DFT results

Within r2SCAN, the complex formed by a Ba atom occupying a Hf lattice site and an Al atom occupying a Hf lattice site in monoclinic HfO2 is found to have a relative energy of the most stable configuration found at 4.54 Å separation (q = -3, closest pair set to zero) of 0.87 eV.